DFT results

When YB₂C₂ in I4/mcm, no. 140 is calculated with DFT-PBE, the magnetic moment per formula unit is 0.00 μB.
When RhNaRb₂Br₆ in P3̄m1, no. 164 is calculated with r2SCAN+rVV10, the magnetic moment per formula unit is 0.00 μB.
We ran DFT-r2SCAN on Tl2CdSiTe4 in I-42m and found that its magnetic moment per formula unit is 0.00 μB.
When Rh₆MnTa in P4/mmm, no. 123 is calculated with DFT-r2SCAN (remark: other calculations of this phase find no net moment), the magnetic moment per formula unit is 3.66 μB.
When Ni₇Co₂Ca₃ in R3̄m, no. 166 is calculated with DFT-r2SCAN, the magnetic moment per formula unit is 6.10 μB.
We ran DFT-r2SCAN on Ga₂TeSe₂ in I4₁md, no. 109 and found that its magnetic moment per formula unit is 0.00 μB.
We ran DFT-r2SCAN on MoGd₂O₅ in P4/m, no. 83 (remark: the magnetic order is undecided) and found that its magnetic moment per formula unit is 0.00 μB.
When GaPtRhFe₃ in Imm2, no. 44 is calculated with DFT-r2SCAN, the magnetic moment per formula unit is 9.74 μB.